Calculated properties

Mg14FeZn (Amm2) | r2SCAN | electrons per atom (filled shells, Fe 3d) 6.8 | band centre from the Fermi level (filled shells, Fe 3d) -2.91 eV | electrons per atom (filled shells, Zn 3d) 10 | band centre from the Fermi level (filled shells, Zn 3d) -7.38 eV
Cs2PbCrBr6 (I4/mmm) | r2SCAN+U+rVV10 shifted to the HSE06 gap | calculated onset above band gap 0.33 eV | onset of direct absorption at 10 per μm 3.59 eV | direct absorption at 589 nm 7.1 per μm | efficiency of an ideal solar cell 0.5 μm thick by direct absorption 19.9 %
Sr3Ag4Si4 (Immm) | r2SCAN | resistivity times mean free path along worst axis 23.5 ×10⁻¹⁶ Ω m²
CaNp(PO4)2 (C2) | r2SCAN | effective density of valence states at 300 K 1.1e+21 per cm³ | distance to the next valence band of its spin 0.08 eV | distance to the valence top of the other spin 0.89 eV
ZnCd5Se6 (C2) | PET-OMat-S (machine-learned potential) | energy of mixing from ZnSe and CdSe in the P6222 structure 6.009 meV/atom
Gd3NiAlS7 (P63) | r2SCAN | energy above hull 0.0 meV/atom | cohesive energy 5.25 eV/atom | density 5.22 g/cm³
CuGaTeS (I212121), (011) surface, ending in S over Ga, from the bulk band edges | r2SCAN | surface ionization energy 5.24 eV
BiSbTe2S (R3m), electron carriers | r2SCAN + SOC (remark: The undoped crystal's own electrons and holes change the coefficient by 10 μV/K or more up to 10¹⁸ per cm³ at 300 K, up to 10¹⁹ at 600 K and up to 10¹⁹ at 900 K, and the second set's often at heavier doping and lower temperature too. Those values hang on the gap, and on giving electrons and holes the same relaxation time. r2SCAN usually makes a gap too narrow. HSE06 gives these bands a gap of 0.05 eV) | Seebeck coefficient at 300 K (doping 1e+19 per cm³) -98 μV/K | Seebeck coefficient at 300 K (doping 1e+20 per cm³) -47 μV/K
YAu4Ag2 (I4/mmm), (001) biaxial strain, ε = -1% | vdW-DF2 | density of states within about 0.2 eV of the Fermi level 0.487 states/eV per atom
Ce2US6 (Immm) | HSE06 | calculated least direct gap 1.37 eV
Hg2MnTa2Se6 (C2/m) | r2SCAN+rVV10 | energy of formation -0.62 eV/atom
Ca2MnIrO6 (C2/m) | r2SCAN+U | electrons per atom (filled shells, Mn 3d) 4.9 | band centre from the Fermi level (filled shells, Mn 3d) -4.83 eV | electrons per atom (filled shells, Ir 5d) 6.5 | band centre from the Fermi level (filled shells, Ir 5d) -4.35 eV | electrons per atom (filled shells, O 2p) 5.1 | band centre from the Fermi level (filled shells, O 2p) -4.10 eV
Sc3Rh2Hg3 (P-62m), (11-21) facet | RPBE | adsorption energy of O by RPBE -1.61 eV
Pm-3m ScAl3(110) on Ia-3 La2O3(110) | r2SCAN+rVV10 with HSE06 band edges (remark: this method failed a lab check: a barrier's change between two metals on one substrate) | electron barrier 0.82 eV | hole barrier 4.09 eV
RbLiNp2Se4 (Cmcm) | r2SCAN+rVV10 | mean Bader charge (Rb) 0.81 e | mean Bader charge (Li) 0.87 e | mean Bader charge (Np) 1.79 e | mean Bader charge (Se) -1.31 e
Na2TlYI6 (R3) | r2SCAN+rVV10 | energy above hull 36 meV/atom | cohesive energy 3.12 eV/atom | density 4.56 g/cm³ | formation energy with spin-orbit coupling -1.322 eV/atom
Ba2Au3Al4Ge (P-4m2) | r2SCAN | electrons per atom (filled shells, Ge 4s) 1.5 | band centre from the Fermi level (filled shells, Ge 4s) -8.35 eV | electrons per atom (filled shells, Ge 4p) 3.1 | band centre from the Fermi level (filled shells, Ge 4p) -3.11 eV
VNiP (Pnma), (110) surface | r2SCAN | work function 4.57 eV
Ti3Al(20-21) [P63/mmc]/FeAs2(010) [Pnnm] Schottky contact | r2SCAN+rVV10 with HSE06 band edges (remark: this method failed a lab check: a barrier's change between two metals on one substrate) | electron barrier 0.349 eV | hole barrier 0.975 eV
Ni3Zn2P (R-3m) | r2SCAN | states at the Fermi level per eV per atom of its element (Ni 3d) 0.67 | states at the Fermi level per eV per atom of its element (Zn 3d) 0.007 | states at the Fermi level per eV per atom of its element (P 3p) 0.38
Fr2PdC2 (P-3m1) | r2SCAN shifted to the HSE06 gap | refractive index at 589 nm (across c) 2.23 | refractive index at 589 nm (along c) 3.15
BiInO3 (Pnma) | r2SCAN | rms displacement at 298 K (Bi, a) 0.076 Å | rms displacement at 298 K (Bi, b) 0.097 Å | rms displacement at 298 K (Bi, c) 0.074 Å | rms displacement at 298 K (In, a) 0.068 Å | rms displacement at 298 K (In, b) 0.066 Å | rms displacement at 298 K (In, c) 0.070 Å
Cs4Ce3PuSe8 (R-3m) | HSE06 | calculated band gap 2.40 eV
Ba2Pd3Sn4Ge (P-4m2) | r2SCAN | plasma frequency 3.72 eV | rms Fermi velocity 5.28 ×10⁵ m/s | resistivity times mean free path 20.5 ×10⁻¹⁶ Ω m² | lowest plasma frequency 1.73 eV | highest plasma frequency 4.39 eV | resistivity times mean free path along best axis 15.1 ×10⁻¹⁶ Ω m²
Ga7P2As3Sb2 (R3m) | r2SCAN | lowest optical phonon at the zone centre (negative if imaginary) 33.38 cm⁻¹ | mean lattice thermal conductivity at 300 K 19.70 W/(m K) | lattice thermal conductivity across the c axis at 300 K 22.98 W/(m K) | mean lattice thermal conductivity at 300 K with a single isotope of each element 20.12 W/(m K)
BaLaSn (I4/mmm) | r2SCAN | wavelength (dip in reflectance) 680 nm | reflectance (dip in reflectance) 37 %
quaternary Heusler MnCoRhSn (F-43m) | r2SCAN | shear modulus 75 GPa | Young's modulus 196 GPa
Sr3PbTe4 (Pmmm) | r2SCAN+rVV10 | field gradient Vzz (Pb) 1.03 ×10²¹ V/m² | field gradient's asymmetry (Pb) 0.83
Ni7AlSb2As2 (I4/mmm) | r2SCAN | calculated band gap with spin-orbit coupling 0.00 eV
Ba2CuZnFe2F14 (C2/c) | r2SCAN+U | energy above hull 19 meV/atom | density 4.93 g/cm³
Mg2P2Se6 (C2/m), evaluated at temperature T = 300 K | r2SCAN+rVV10 | median speed (heat carriers along the worst direction) 1.6 km/s | median lifetime (heat carriers along the worst direction) 56 ps
Ti2Cr3Co (R-3m) | r2SCAN | states at the Fermi level 0.79 per eV per atom